Calculated properties

We ran r2SCAN+rVV10 on SnBeAg<sub>2</sub>Se<sub>4</sub> in I-42m, no. 121 and found that its volume of the unit cell is 385.3 Å³, its number of formula units Z is 2 and its volume per atom is 24.08 Å³.

We ran r2SCAN+rVV10 on NbLaCa<sub>2</sub>O<sub>6</sub> in I4/m, no. 87 and found that its volume of the unit cell (Z = 2) is 287.1 Å³.